Computed values

Formula  Space group  System  Method  (3+/2+) thermodynamic transition level above the valence band edge [eV]  (3+/2+) thermodynamic transition level below the conduction band edge [eV]  (2+/+) thermodynamic transition level above the valence band edge [eV]  (2+/+) thermodynamic transition level below the conduction band edge [eV]  (+/0) thermodynamic transition level above the valence band edge [eV]  (+/0) thermodynamic transition level below the conduction band edge [eV]
La4SiO8  #62  Cr substitutional on La (CrLa), Wyckoff position 4c at (0.01, 0.25, 0.01)  hybrid DFT (HSE06)  0.42  5.28  1.52  4.18  2.45  3.25